First-principles data

* monoclinic SnTiTl4O6 (space group #14): Boltzmann equation in r2SCAN+U mean phonon Γ/ω at 300 K (r2SCAN+U BTE) 9.28 %
* delafossite copper aluminum oxide (space group #166), temperature: 300: Boltzmann equation in r2SCAN+U mean phonon Γ/ω at 300 K (r2SCAN+U BTE) 1.94 %, κ_C/(κ_P + κ_C) at T = 300 K (r2SCAN+U phonon BTE) 0.28 %
* K2Cu2(SeO3)3 (space group P21/c), temperature: 300: Boltzmann equation in r2SCAN+U mean phonon Γ/ω at 300 K (r2SCAN+U BTE) 4.00 %, κ_C/(κ_P + κ_C) at T = 300 K (r2SCAN+U phonon BTE) 33.00 %